DFT results

crystal & symmetry & system & experiment & theory & remark & result \\
\hline
Sr2PuVO6 & P21/c & - & - & r2SCAN+U & - & formation energy relative to the convex hull 72 meV atom⁻¹; ρ 6.91 g/cm³ \\
YRuGa & Pnma & - & - & r2SCAN & - & free-carrier plasma energy without interband screening 3.20 eV; minimum unscreened plasma energy over polarizations 2.56 eV; lowest plasmon energy 16.06 eV; −ε′/ε″ (633 nm) 0.09; α$_s$ (opaque sample) 43 %; luminous transmittance of a 10 nm thick film 25 % \\
Y$_4$Al$_4$O$_{11}$ & Pm & - & - & r2SCAN & - & elastic stiffness C44 153 GPa; elastic stiffness C55 100 GPa; elastic stiffness C66 135 GPa; elastic stiffness C15 -5.1 GPa; elastic stiffness C25 -3.4 GPa; elastic stiffness C35 -1.2 GPa \\
MnZn$_3$ & P6$_3$/mmc & - & - & r2SCAN & - & shear modulus 46.0 GPa; elastic modulus (E) 119 GPa; Poisson's ratio σ 0.29; ρ 7.46 g/cm³; hydrostatic bulk modulus 93.4 GPa; universal elastic anisotropy index 0.20 \\
In$_2$Al$_3$GaAs$_4$P$_2$ & Cm & - & - & HSE06 & - & volume 24 A^3/atom \\
I-42d AgAlSe2(101) on I-42d MgGeP2(101), fit 2 & - & - & - & r2SCAN+rVV10 & - & minimum distance across the interface 2.30 Å \\
RbAgS & P$\bar{6}$m2 & - & - & PBEsol & - & computed lowest direct bandgap 0.311 eV \\
InGa$_2$Al$_2$N$_5$ & Imm2 & - & - & PET-MAD-S 1.6 (machine-learned potential) & - & lowest zone-centre optic mode frequency (negative when imaginary) 105.0 cm^-1; orientation-averaged phonon thermal conductivity at 300 K 81.31 W/(m K); lattice thermal conductivity (κ$_{xx}$ + κ$_{yy}$ + κ$_{zz}$)/3 at 300 K with one isotope per element 86.20 W/(m K) \\
SrCa4Co2N4 & P4/ncc & - & - & r2SCAN & - & largest local spin moment inside an integration sphere 1.59 μB; min E(other magnetic orders) − min E(altermagnetic orders) -0.1 meV per magnetic atom \\
Cs$_4$Au$_3$As & Pmm2 & - & - & r2SCAN & - & Cs 5p PDOS per atom integrated over occupied states 6.0; E$_F$-referenced center of mass of the occupied Cs 5p partial DOS -10.01 eV; Au 5d PDOS per atom integrated over occupied states 9.9; E$_F$-referenced center of mass of the occupied Au 5d partial DOS -3.74 eV; As 4s PDOS per atom integrated over occupied states 1.8; E$_F$-referenced center of mass of the occupied As 4s partial DOS -10.19 eV \\
TaN (11$\bar{2}$0) [P$\bar{6}$2m] on top of Ta (110) & - & - & - & r2SCAN+rVV10 & - & minimum interfacial distance 2.04 Å \\
ScAuZnAl & F$\bar{4}$3m & - & - & PBEsol+SOC & - & volume 16 A^3/atom \\
C$_2$H$_7$N$_{11}$ & P$\bar{1}$ & - & - & r2SCAN+rVV10 shifted to the HSE06 gap & - & long-wavelength refractive index 1.72; ε$_{inf}$ 2.96; optical constant n at 589 nm 1.75; Δn (long-wavelength limit) 0.421; 589 nm birefringence 0.454; ν$_d$ 31 \\
Li$_2$HfO$_3$ & C2/c & vacant O site (Va$_{O}$), 8f (0.23, 0.42, 0.51) & - & r2SCAN with HSE06 band edges & - & ZPL position for hole capture by a center of charge +1 3.69 eV; E$_{rel}$ (h⁺ capture at q = +1) 1.27 eV; average phonon energy for hole capture in charge state +1 58 meV; lower limit on the Huang–Rhys factor for hole capture by a center of charge +1 21.8; emission peak energy for radiative hole capture in charge state +1 2.43 eV \\
Ba$_4$BiAsO & I4mm & - & - & r2SCAN and r2SCAN+rVV10 & - & static dielectric constant 26 \\
RbAu$_3$Te$_2$ & P$\bar{3}$m1 & - & - & PBEsol & - & directionally averaged hole effective mass (harmonic mean) 0.355 mₑ; G$_{Hill}$ 6.46 GPa; VRH-averaged elastic modulus E 16.78 GPa; elastic stiffness coefficient c$_{11}$ 28.03 GPa; elastic stiffness coefficient c$_{12}$ 11.08 GPa; elastic stiffness coefficient c$_{13}$ 13.55 GPa \\
CrTiO$_4$ & C2/m & - & - & r2SCAN+U & - & elastic stiffness C44 59.0 GPa; elastic stiffness C55 51.8 GPa; elastic stiffness C66 51.7 GPa; elastic stiffness C15 0.6 GPa; elastic stiffness C25 -15.7 GPa; elastic stiffness C35 6.6 GPa \\
BaMnB$_2$O$_5$(11$\bar{1}$) & P2$_1$/c & terminated by a half layer of Ba over O, from the bulk band edges & - & r2SCAN+U & - & surface ionization potential (IP) 3.6 eV \\
Ti$_4$CuAg & P4/mmm & same cell size and shape as Ti$_4$AuAg & - & PBEsol+DMFT & - & largest long-lived d-shell local moment in the paramagnetic state 0.141 μB; maximum instantaneous local moment of a d shell 1.687 μB; quasi-particle mass in units of the bare band mass 1.167 \\
non-crystalline hafnium aluminum oxide (Al/(Hf+Al) = 0.25) & - & - & - & r2SCAN+rVV10 & a learned potential made the glass; this method failed its lab check; its conductivities tend to be low & thermal conductivity (Allen-Feldman, 100 K) 0.381 W/(m K); thermal conductivity (Allen-Feldman, 150 K) 0.540 W/(m K); thermal conductivity (Allen-Feldman, 200 K) 0.666 W/(m K); thermal conductivity (Allen-Feldman, 250 K) 0.760 W/(m K); thermal conductivity (Allen-Feldman, 400 K) 0.918 W/(m K); thermal conductivity (Allen-Feldman, 500 K) 0.968 W/(m K) \\
Be(H$_2$PO$_2$)$_2$ & P4$_1$2$_1$2 & - & - & r2SCAN+rVV10 & without LO-TO splitting & highest optical phonon frequency at Γ 2483 cm^-1 \\
Y$_2$RhGa$_8$ & P4/mmm & - & - & r2SCAN & - & shear modulus 49.3 GPa; elastic modulus (E) 124 GPa; Poisson's ratio σ 0.26; ρ 6.89 g/cm³; hydrostatic bulk modulus 85.8 GPa; universal elastic anisotropy index 0.12 \\
Mg$_2$PdH$_4$ & I4/mmm & - & - & MACE-MPA-0 (machine-learned potential) & - & volume 9 A^3/atom \\
Ag$_4$PdF$_7$ & P1 & - & - & r2SCAN & - & elastic stiffness C44 14.1 GPa; elastic stiffness C55 10.2 GPa; elastic stiffness C66 12.8 GPa; elastic stiffness C14 2.3 GPa; elastic stiffness C15 2.3 GPa; elastic stiffness C16 4.7 GPa \\
RuRh$_2$Pt$_9$ & P4/mmm & - & - & HSE06 & - & computed bandgap 0.0 eV \\
Al$_4$BP$_5$ & I$\bar{4}$m2 & - & - & LAK & - & average electron effective mass 0.41 mₑ \\
AlBa3O3NHF & Pnma & - & - & HSE06 & - & computed minimum direct energy gap 4.73 eV \\
Ca$_3$Rh$_2$Ga$_9$ & Immm & - & - & r2SCAN & - & volume 18 A^3/atom \\
Co (0001) in contact with B-ended Mo$_2$B (001) & - & - & - & r2SCAN+rVV10 & this method failed its lab check & ideal work of separation (W$_{sep}$) 4.53 J/m2; metal–substrate work of adhesion W$_a$ (not exceeding 2σ_metal) 4.53 J/m2; contact angle θ 39 deg \\
Cs$_2$MnCl$_4$ & I4/mmm & - & Cs2MnCl4 (phase not stated): formation enthalpy -2.068 eV/atom (298 K, solution calorimetry) & LDA & not the ground state; doubtful: it includes the strain energy of another functional's geometry & E$_{form}$ -1.7 eV per atom \\
MgHg$_3$Te$_4$ & P$\bar{4}$3m & Li-on-Mg substitution (Li$_{Mg}$) & - & r2SCAN+rVV10 with HSE06 band edges & - & trap level E$_t$ − E$_v$ (0/-) 0.03 eV; trap depth E$_c$ − E$_t$ (0/-) 0.74 eV \\
non-crystalline In$_2$O$_3$ & - & Se-on-O substitution (Se$_{O}$), ⟨E$_f$⟩ over sites, E$_F$ − E$_{VBM}$ = 0 eV, reservoirs: O$_2$ molecules and trigonal Se crystal & - & r2SCAN & the same calculation in HSE06 failed its lab check; a learned potential made the glass & formation energy for q = +2 1.46 eV; formation energy for q = +1 2.89 eV; formation energy for q = 0 3.53 eV \\